La3Cu2Sn3 (Cmcm) was studied in r²SCAN, where its unit-cell volume equals 832.0 Å³ and its number of atoms in the cell equals 32.